First-principles data

With DFT-r2SCAN, we obtain for barium strontium hafnium oxide (BaSrHf2O6) [P4/mmm] a conventional cell volume of 141.3 Å³ and a number of atoms in the cell of 10.
Calculations on WSi2As4 [R3m] with DFT-r2SCAN yield a conventional cell volume (hexagonal axes) of 453.8 Å³ and a number of formula units Z of 3.
With DFT-r2SCAN, we obtain for intermetallic AlSn [P-6m2] a conventional cell volume of 49.43 Å³ and a number of formula units Z of 1.
With DFT-r2SCAN, we obtain for hafnium zirconium carbide (Hf3ZrC4) [Pm-3m] a conventional cell volume of 101.1 Å³ and a number of formula units Z of 1.
Calculations on Ti2O3(SO4) [Fdd2] with DFT-r2SCAN yield a conventional cell volume of 1438 Å³ and a number of formula units Z of 8.
Calculations on HfV(BO3)2 [R-3] with r2SCAN+U yield a conventional cell volume (hexagonal axes, 30 atoms) of 302.7 Å³.
With DFT-PBE, we obtain for SrScZnTaO6 [F-43m] a conventional cell volume (40 atoms) of 507.2 Å³.
Calculations on Cd4Te3Se [Pmm2] with r2SCAN+rVV10 yield a conventional cell volume of 263.6 Å³, a number of formula units Z of 1 and a volume per atom of 32.95 Å³.
Calculations on Cu (copper) [Fd-3m] with CHGNet 0.3.0 (machine-learned potential) yield a conventional cell volume of 298.9 Å³ and a number of atoms in the cell of 24.
With AM05, we obtain for iridium lead germanide (Ir2PbGe) [P-6m2] a conventional cell volume of 73.11 Å³ and a number of atoms in the cell of 4.
Calculations on Zr3C2H [P-3m1] with DFT-r2SCAN yield a conventional cell volume (6 atoms) of 77.88 Å³.
Calculations on scheelite-type lead(II) molybdate with revPBE+D3 (remark: D3 may have made this false) yield a conventional cell volume of 366.0 Å³ and a number of atoms in the cell of 24.
Calculations on TaCu2 [P6/mmm] with DFT-r2SCAN yield a conventional cell volume of 40.43 Å³, a number of atoms in the cell of 3 and a volume per atom of 13.48 Å³.
With DFT-PBE, we obtain for Ag2CO3 (silver(I) carbonate) [C2/m] a conventional cell volume of 328.4 Å³ and a number of formula units Z of 4.
With DFT-PBEsol, we obtain for lead hafnium titanium oxide (Pb3Hf2TiO9) [P3m1] a conventional cell volume of 202.9 Å³ and a number of formula units Z of 1.
Calculations on hafnium cobalt gold phosphide (Hf4CoAuP2) [Pm] with DFT-r2SCAN yield a conventional cell volume (Z = 1) of 137.6 Å³.
Calculations on LaYScAlO6 [R3] with vdW-DF-C09 yield a conventional cell volume (hexagonal axes) of 350.2 Å³, a number of atoms in the cell of 30 and a volume per atom of 11.67 Å³.
Calculations on intermetallic EuZn3In [I4mm] with DFT-r2SCAN yield a conventional cell volume of 211.2 Å³ and a number of formula units Z of 2.
Calculations on ReTe2 [P63/mmc] with DFT (LDA) yield a conventional cell volume (6 atoms) of 145.9 Å³.
Calculations on rubidium iridium arsenide (RbIr2As2) [I4/mmm] with AM05 yield a conventional cell volume of 224.3 Å³, a number of atoms in the cell of 10 and a volume per atom of 22.43 Å³.
With PET-OMat-S (machine-learned potential), we obtain for magnesium nickel carbide (MgNiC2) [P4/nmm] a conventional cell volume of 83.65 Å³ and a number of formula units Z of 2.
Calculations on Os2TaGa [Fm-3m] with r2SCAN+rVV10 yield a conventional cell volume (16 atoms) of 236.5 Å³ and a volume per atom of 14.78 Å³.
Calculations on Cs6AgSbTe [P-6] with r2SCAN+rVV10 yield a conventional cell volume of 469.6 Å³, a number of formula units Z of 1 and a volume per atom of 52.18 Å³.
With r2SCAN+D3(BJ)-ATM, we obtain for SrHgPBr [Pmm2] a conventional cell volume (Z = 1) of 120.2 Å³ and a volume per atom of 30.05 Å³.